First-principles data

[r2SCAN meta-GGA] Ca8NiN2 (C2/m): formation energy relative to the convex hull = 119 meV/atom, crystal binding energy relative to isolated atoms = 3.20 eV/atom, DOS(EF) = 0.50 per eV per atom, Sommerfeld parameter γ from the bare DOS at EF = 13.0 mJ/(mol K²), mass density = 2.26 g cm⁻³
[r2SCAN meta-GGA] KLiCrSe3 (P2_1/m): formation energy relative to the convex hull = 107 meV/atom, crystal binding energy relative to isolated atoms = 3.27 eV/atom, DOS(EF) = 0.33 per eV per atom, Sommerfeld parameter γ from the bare DOS at EF = 4.62 mJ/(mol K²), mass density = 3.99 g cm⁻³
[r2SCAN meta-GGA] V2Cr4C3P3 (C2/c): formation energy relative to the convex hull = 105 meV/atom, crystal binding energy relative to isolated atoms = 5.08 eV/atom, DOS(EF) = 0.50 per eV per atom, Sommerfeld parameter γ from the bare DOS at EF = 14.0 mJ/(mol K²), mass density = 5.56 g cm⁻³
[r2SCAN meta-GGA] SrEuNb4O12 (Amm2): formation energy relative to the convex hull = 77 meV/atom, crystal binding energy relative to isolated atoms = 6.60 eV/atom, DOS(EF) = 0.27 per eV per atom, Sommerfeld parameter γ from the bare DOS at EF = 11.3 mJ/(mol K²), mass density = 5.43 g cm⁻³
[r2SCAN meta-GGA] IrPdB (Fdd2): formation energy relative to the convex hull = 0.0 meV/atom, crystal binding energy relative to isolated atoms = 6.11 eV/atom, DOS(EF) = 0.41 per eV per atom, Sommerfeld parameter γ from the bare DOS at EF = 2.85 mJ/(mol K²), mass density = 13.83 g cm⁻³, ΔEf with SOC = -0.291 eV/atom
[r2SCAN meta-GGA] SrPd3In2 (P6/mmm): formation energy relative to the convex hull = 20 meV/atom, crystal binding energy relative to isolated atoms = 3.85 eV/atom, DOS(EF) = 0.22 per eV per atom, Sommerfeld parameter γ from the bare DOS at EF = 3.12 mJ/(mol K²), mass density = 8.33 g cm⁻³
[r2SCAN meta-GGA] SrMg6Ga4 (P-6m2): formation energy relative to the convex hull = 21 meV/atom, crystal binding energy relative to isolated atoms = 2.37 eV/atom, DOS(EF) = 0.29 per eV per atom, Sommerfeld parameter γ from the bare DOS at EF = 7.6 mJ/(mol K²), mass density = 3.56 g cm⁻³
[r2SCAN meta-GGA] Pd3Pt (Pmm2): formation energy relative to the convex hull = 42 meV/atom, crystal binding energy relative to isolated atoms = 4.48 eV/atom, DOS(EF) = 1.45 per eV per atom, Sommerfeld parameter γ from the bare DOS at EF = 13.68 mJ/(mol K²), mass density = 14.14 g cm⁻³, ΔEf with SOC = 0.010 eV/atom